DFT results

CuNiRhF6 [P42nm, #102] / PBEsol+U / high-frequency dielectric constant ε∞: 3.79 / lattice contribution to the static dielectric constant: 3.12 / index of refraction: 1.95 / refractive index anisotropy (Δn): 0.006 / normal-incidence reflectivity from ε∞: 0.103 / electronic polarizability αe: 12.4 Å³ per formula unit
Fm-3m Na2Te(111) covered by P63/mmc Zn(0001) / r²SCAN+rVV10 (remark: this method failed a lab check: work of separation) / work of separation W_sep: 0.478 J/m2
Nb3SeBr4Cl3 [P3m1, #156] / r²SCAN+rVV10 / Cl 3p electron count per atom (filled states): 5.2 / mean energy of the filled chlorine 3p states measured from the valence band edge: -4.68 eV
chalcopyrite zinc tin antimonide, -3% [110] uniaxial strain / r2SCAN / average transverse strain: 0.745 %